DFT results

We ran SevenNet-l3i5+D3(BJ) (machine-learned potential) on tetragonal Br2 Cd1 F2 K2 (P4/mmm, tetragonal) and found that its volume of the conventional unit cell (Z = 1) is 190.5 Å³.
We ran PET-OMat-S (machine-learned potential) on tetragonal Al1 Mo1 (I4$_1$/amd, tetragonal) and found that its volume of the conventional unit cell (Z = 4) is 120.6 Å³.